Calculated properties

* LuCuO3 (space group Pnma, orthorhombic): r2SCAN (remark: without LO-TO splitting) highest zone-center phonon frequency 649 cm-1